DFT results

According to DFT (PBEsol), NbVW (P3̄m1) ([0001]–[11̄00] shear strain: +1.8%) has a lowest optical-branch frequency at the BZ center (negative for an imaginary mode) of 133.7 cm^-1.